Calculated properties

monoclinic LaLuNb2O8 in No. 8, (001) plane strained biaxially by -2% by r2SCAN meta-GGA → static dielectric constant 35.5
tetragonal Ni7Pd9 in No. 139 by PBEsol+DMFT → largest lasting moment of a d shell in the paramagnet 0.710 μB, largest instantaneous moment of a d shell 1.061 μB
tetragonal MgCoS2 in No. 122 by r2SCAN meta-GGA → net magnetic moment 0.00 μB per atom
monoclinic Sr2HfSnO6 in No. 12 by AM05 → mean electronic relative permittivity 4.186, long-wavelength refractive index (mean over directions) 2.046
Na2MgScF7 in Imma by r2SCAN meta-GGA → electron mass (along b) 2.0 m_e, electron mass (along a) 2.3 m_e, electron mass (along c) 2.6 m_e
Pt in Ag at 550 K by r2SCAN meta-GGA → free energy of segregation to grain boundaries -0.026 eV, segregation energy at the deepest site -0.030 eV, volume added per dissolved atom -2.99 Å³
SrAg2O2 in I41/amd by r2SCAN meta-GGA → mean Bader charge (Ag) 0.42 e, mean Bader charge (Sr) 1.59 e, mean Bader charge (O) -1.22 e
Ba2AgZn2 in C2/m by r2SCAN meta-GGA → nearest neighbours (Zn–Zn) 2.58 Å, nearest neighbours (Ag–Zn) 2.76 Å, nearest neighbours (Ba–Zn) 3.38 Å
tetragonal SrMoO4 (101) covered by monoclinic TaSe3 (001) by r2SCAN+rVV10 with HSE06 band edges (remark: this method failed a lab check: a barrier's change between two metals on one substrate) → electron barrier 3.73 eV, hole barrier 1.45 eV
tetragonal MoPtO4 in No. 109 by r2SCAN meta-GGA → computed band gap 0.00 eV
CaN2Cl2 in C2/m, +1.6% biaxial strain in the (001) plane by MACE-MPA-0+D3(BJ) (machine-learned potential) (remark: without LO-TO splitting) → highest zone-center phonon frequency 2394 cm⁻¹
triclinic C12H11N3O7 in No. 2 by r2SCAN+rVV10 shifted to the HSE06 gap → refractive index at long wavelengths 1.83, electronic permittivity 3.34, refractive index at 589 nm 1.91, birefringence at long wavelengths 0.397, birefringence at 589 nm 0.493, Abbe number 12
monoclinic VRe in No. 11 by MVS → density of states within about 0.2 eV of the Fermi level 0.516 states/eV per atom, mean Fermi velocity 5.405 10⁵ m/s
trigonal TlPbErCl6 in No. 163 by HSE06 hybrid DFT (remark: 4f levels left out) → computed least direct gap 4.98 eV
monoclinic NaSbF4 in No. 14 by r2SCAN+rVV10 (remark: without LO-TO splitting) → highest zone-center phonon frequency 573 cm⁻¹
1L-HfS2/1L-MoxW1−xSe2 (x = 0.75) by r2SCAN+rVV10 with HSE06 band edges (remark: this method failed a lab check: barrier for holes) → hole barrier from the lower sheet into the upper 1.309 eV